Calculated properties

According to DFT-r2SCAN, CdMg4S2Se3 [Imm2] has a formation energy of -1.4 eV/atom.

At the DFT-r2SCAN level, SnAlTi4C2 [P-6m2] shows a formation energy of -0.8 eV/atom.